First-principles data

Calculations on the copper gallium aluminum selenide Cu$_{2}$GaAlSe$_{4}$ (#40) with DFT-PBEsol yield an energy relative to the I$\bar{4}$2m ordering of 30.11 meV atom⁻¹.